First-principles data

Q: What does DFT (r2SCAN) give for Cs2NaIrH6 [P-3m1]?
A: The shear elastic modulus is 7.4 GPa, the elastic modulus is 18.4 GPa, the Poisson coefficient is 0.25, the density is 4.15 g/cc, the inverse volume compressibility is 12.2 GPa and the A^U is 3.5.

Q: What does r2SCAN+U give for Cu1 La8 Mn7 O24 [Pm3̄m]?
A: The shear elastic modulus is 93.4 GPa, the elastic modulus is 241 GPa, the Poisson coefficient is 0.29, the density is 6.83 g/cc, the inverse volume compressibility is 189 GPa and the A^U is 0.00.

Experiment gives Ni2Si (Pnma) a Young's modulus of 160.88 GPa.
Task: estimate the DFT (r2SCAN) result for Ni2Si [Pnma].
Answer: shear elastic modulus 72 GPa and elastic modulus 195 GPa

Q: What does DFT (r2SCAN) give for Fe1 Rh7 [Fm3̄m]?
A: The shear elastic modulus is 147 GPa and the elastic modulus is 371 GPa.

Task: estimate the DFT (r2SCAN) result for B2 Na2 O7 Y2 [P2₁/c].
Answer: shear elastic modulus 50 GPa and elastic modulus 130 GPa

Task: estimate the DFT (r2SCAN) result for Al1 Cu1 Ni2 [P4/mmm].
Answer: shear elastic modulus 92 GPa and elastic modulus 237 GPa

Q: What does DFT (r2SCAN) give for Mo1 N2 Y1 [P6₃/mmc]?
A: The shear elastic modulus is 64 GPa and the elastic modulus is 177 GPa.

Task: estimate the DFT (r2SCAN) result for Mn5Al2B2 [Cmce].
Answer: shear elastic modulus 91.6 GPa, elastic modulus 220 GPa, Poisson coefficient 0.20, density 5.67 g/cc, inverse volume compressibility 122 GPa and A^U 0.31

Q: What does DFT (r2SCAN) give for Nd1 Pt1 Sn1 [Pnma]?
A: The shear elastic modulus is 45.3 GPa, the elastic modulus is 119 GPa, the Poisson coefficient is 0.32, the density is 10.9 g/cc, the inverse volume compressibility is 108 GPa and the A^U is 0.29.

Task: estimate the DFT (r2SCAN) result for Ag4 K2 S3 [C2/m].
Answer: shear elastic modulus 14.7 GPa, elastic modulus 39.0 GPa, Poisson coefficient 0.33, density 4.88 g/cc, inverse volume compressibility 37.6 GPa and A^U 0.37

In the lab, ScMnSi (P-62m) shows a density of 4.44 g/cm³ (Fe2P type, X-ray density, X-ray diffraction).
Q: What does DFT (r2SCAN) give for ScMnSi [P-62m]?
A: The shear elastic modulus is 74.5 GPa, the elastic modulus is 178 GPa, the Poisson coefficient is 0.20, the density is 4.30 g/cc, the inverse volume compressibility is 97.2 GPa and the A^U is 0.30.

Q: What does DFT (r2SCAN) give for Mn1 Pd1 Zr4 [P4/mcc]?
A: The shear elastic modulus is 20.0 GPa, the elastic modulus is 56.6 GPa, the Poisson coefficient is 0.41, the density is 7.25 g/cc, the inverse volume compressibility is 108 GPa and the A^U is 1.8.

Q: What does DFT (r2SCAN) give for Al1 Cr2 Si3 [P4mm]?
A: The shear elastic modulus is 130 GPa and the elastic modulus is 316 GPa.

Q: What does DFT (PBEsol) give for Be2 Co1 Ni1 [Fm3̄m]?
A: The shear elastic modulus is 137 GPa and the elastic modulus is 339 GPa.

Task: estimate the DFT (r2SCAN) result for Mo3 Np2 Si4 [P2₁/c].
Answer: shear elastic modulus 93.6 GPa, elastic modulus 234 GPa, Poisson coefficient 0.25, density 9.49 g/cc, inverse volume compressibility 157 GPa and A^U 0.06

Q: What does DFT (r2SCAN) give for MnP4 [Cc]?
A: The shear elastic modulus is 127 GPa and the elastic modulus is 294 GPa.